SrLiAs (space group P-6m2) was studied in HISS+SOC, where its theoretical E$_{gap}$ equals 1.36 eV. Within r²SCAN, the (11$\bar{2}$0) facet of ordered ZnW$_{0.5}$Mo$_{0.5}$N$_2$ (space group P$\bar{6}$m2) (film thickness 4.3 Å) is found to have a theoretical E$_{gap}$ of 0.00 eV. In$_2$WO$_6$ (space group P2$_1$2$_1$2$_1$) was studied in r²SCAN, where its first-order pressure coefficient of the electronic gap equals 16.8 meV/GPa, its theoretical dE_g/d ln V equals -2.76 eV, its theoretical derivative of the smallest direct gap with respect to ln V equals -2.86 eV and its B equals 164 GPa. Within SevenNet-0 (machine-learned potential), CaNi2P4 (space group I4/mmm) is found to have a volume per atom of 16.8 A^3/atom. A substitutional C impurity at the Si site (CSi) in alpha-trisilicon tetranitride (space group P31c) (6c lattice site at (0.08, 0.51, 0) in reduced coordinates) was studied in r2SCAN with HSE06 band edges, where its emission FWHM at 300 K for hole capture in charge state -1 equals 0.71 eV. Within r2SCAN+D3(BJ)-ATM, TaW$_3$Mo$_4$ (space group Pmm2) is found to have a near-Fermi-level density of states (DOS, window half-width ≈ 0.2 eV) of 0.440 states/eV per atom. Li$_2$Sb$_4$S$_7$ (space group P$\bar{1}$) was studied in r2SCAN+rVV10, where its convex hull distance ΔE$_{hull}$ equals 37 meV atom⁻¹, its cohesion energy equals 3.34 eV atom⁻¹, its density equals 3.91 g cm⁻³ and its energy of formation including the spin-orbit interaction equals -0.565 eV atom⁻¹. Within r²SCAN, Ba$_3$WO$_6$ (tribarium tungstate) (space group P$\bar{1}$) is found to have an elastic modulus c$_{11}$ of 133 GPa, an elastic modulus c$_{12}$ of 62.5 GPa, an elastic modulus c$_{13}$ of 75.9 GPa, an elastic modulus c$_{22}$ of 109 GPa, an elastic modulus c$_{23}$ of 55.8 GPa and an elastic modulus c$_{33}$ of 148 GPa.